Formula, Symmetry, Case, Theory, Remark, Result
TaWB, Cmcm, -, r²SCAN, -, principal component of the electric field gradient at the tantalum site 5.24 ×10²¹ V/m²; tantalum electric field gradient (EFG) asymmetry parameter 0.56; absolute value of the nuclear quadrupole coupling constant of tantalum 402 MHz; highest zero-field quadrupole resonance frequency of the Ta nuclei 83.3 MHz; principal component of the electric field gradient at the tungsten site 3.56 ×10²¹ V/m²; tungsten electric field gradient (EFG) asymmetry parameter 0.38
cadmium carbodiimide, R-3m, [11-20]–[1-100] shear strain: +1.2%, HSE06, -, calculated direct band gap 3.662 eV; E(ε) − E(0) 0.176 meV atom⁻¹; σ_shear 0.351 GPa
TiTaMo4, Cmmm, -, r²SCAN, -, 44 component of the elastic stiffness tensor in Voigt notation 90.4 GPa; 55 component of the elastic stiffness tensor in Voigt notation 149 GPa; 66 component of the elastic stiffness tensor in Voigt notation 92.1 GPa
SnSe2O6, P2_1/c, (100) in-plane biaxial strain of +1.2%, SevenNet-l3i5 (machine-learned potential), without LO-TO splitting, top zone-centre optical mode 830 cm^-1
SrMg2Pd2, I4/mmm, -, r²SCAN, -, hyperbolic bandwidth 0.00 eV; interband ε2 averaged over 800–2500 nm 33
Au3In3Sb, R-3, -, PBEsol, -, mean atomic volume 23.9 Å^3/atom
manganese(II) molybdate, Pnma, -, HSE06, -, calculated band gap Eg 3.94 eV
Mo3C2, Cmcm, cell parameters taken from Fe3C2, HISS, doubtful: it relaxed to a cell whose proportions differ from the given one's by over 8%, density of electronic states g(E) within roughly 0.2 eV on either side of the Fermi level 0.260 states/eV per atom